Simulation summary

* amorphous Sn63Ga22Zn15 oxide: r2SCAN+rVV10 (remark: a learned potential made the glass) mean Born charge (Ga) 3.09 e, mean Born charge (O) -2.06 e, mean Born charge (Sn) 4.08 e, mean Born charge (Zn) 2.26 e
* melt-quenched amorphous (In2O3)0.4(Ga2O3)0.267(SnO2)0.333: r2SCAN+rVV10 (remark: a learned potential made the glass) mean Born charge (Ga) 2.98 e, mean Born charge (In) 3.31 e, mean Born charge (O) -2.09 e, mean Born charge (Sn) 4.01 e
* melt-quenched amorphous As31Te17Se52: r2SCAN+rVV10 (remark: a learned potential made the glass) mean Born charge (As) 1.89 e, mean Born charge (Se) -1.20 e, mean Born charge (Te) 0.25 e
* amorphous Si75P25 oxide: r2SCAN+rVV10 (remark: a learned potential made the glass) mean Born charge (O) -1.55 e, mean Born charge (P) 3.38 e, mean Born charge (Si) 3.27 e